{"formula": "ZrTiSe4", "sg": "No. 10", "xc": "r2SCAN+D4", "magnetic moment per formula unit [μB]": 0.00}
{"formula": "Mg2SnGeN4", "sg": "Pc", "xc": "r2SCAN+rVV10", "magnetic moment per formula unit [μB]": 0.00}
{"formula": "YbFeIn5", "sg": "No. 123", "xc": "r²SCAN", "remark": "not the ground state; 4f moments left out", "magnetic moment per formula unit [μB]": 2.31}
{"formula": "chalcopyrite ZnGeSb2", "xc": "HSE06+D3", "magnetic moment per formula unit [μB]": 0.00}
{"formula": "CsCuF5", "sg": "No. 36", "xc": "r²SCAN", "magnetic moment per formula unit [μB]": 1.00}
{"formula": "LuFe10Si2", "sg": "No. 71", "xc": "GGA-PBE", "magnetic moment per formula unit [μB]": 20.11}
{"formula": "BaZn3P3", "sg": "No. 223", "xc": "r²SCAN", "magnetic moment per formula unit [μB]": 0.00}
{"formula": "BiMnSnO6", "sg": "P42nm", "xc": "r²SCAN", "magnetic moment per formula unit [μB]": 0.00}
{"formula": "CeMn2Ge4O12", "sg": "P4/nbm", "xc": "r²SCAN", "remark": "the magnetic order is undecided", "magnetic moment per formula unit [μB]": 10.00}
{"formula": "SrAl(BO3)F2", "sg": "No. 190", "xc": "r²SCAN", "magnetic moment per formula unit [μB]": 0.00}
{"formula": "CaO2", "sg": "No. 64", "xc": "r²SCAN", "magnetic moment per formula unit [μB]": 0.00}
{"formula": "Ca3CePd4", "sg": "No. 123", "xc": "r²SCAN", "remark": "another spin order may be lower", "magnetic moment per formula unit [μB]": 0.79}
{"formula": "ErCuW2O8", "sg": "P-1", "xc": "r²SCAN", "remark": "4f moments left out", "magnetic moment per formula unit [μB]": 0.00}
{"formula": "CMn2", "sg": "P-3m1", "xc": "GGA-PBEsol", "magnetic moment per formula unit [μB]": 3.52}
{"formula": "Mg2ZnO3", "sg": "No. 36", "xc": "HSE", "magnetic moment per formula unit [μB]": 0.00}
{"formula": "K2MoOCl5", "sg": "No. 107", "xc": "revTPSS", "remark": "other calculations of this phase find no net moment", "magnetic moment per formula unit [μB]": 1.00}